Simulation summary

## tetragonal americium oxychloride (P4/nmm), (100) surface, 3.9 Å film
HSE06 results
remark: doubtful: the result may have an error that comes from the set-up or the analysis
highest spin magnetic moment among all atomic sites: 5.239 μ_B

## Ni2Ag3 (R-3m)
r2SCAN+rVV10 results
remark: doubtful
highest spin magnetic moment among all atomic sites: 0.740 μ_B